[PET-OMat-S (machine-learned potential)] FeCoB (Fmmm): unit-cell volume = 211.8 Å³, number of formula units Z = 8, volume per atom = 8.825 Å³
[r²SCAN+rVV10] trigonal AgCoP₂Se₆ (P-31c, No. 163): unit-cell volume (20 atoms) = 453.0 Å³